CdHg3Zn3Se7 (No. 160)
functional: r²SCAN
volume of the conventional unit cell (hexagonal axes, Z = 3): 1112 Å³
volume per atom: 26.47 Å³

Hf2SiGeO8 (No. 21)
functional: SevenNet-l3i5 (machine-learned potential)
unit cell volume: 289.0 Å³
number of formula units Z: 2

ZnO
functional: GGA-PBE
unit-cell volume: 49.34 Å³
number of atoms in the cell: 4

KAuHg (No. 12)
functional: r²SCAN
unit cell volume (12 atoms): 333.7 Å³